DFT results

crystal & symmetry & system & functional & work function [eV] \\
\hline
Ca$_{4}$AuAgN$_{2}$ & Amm2, No. 38 & (010) surface, 8.8 Å film & MS-PBEl & 2.91 \\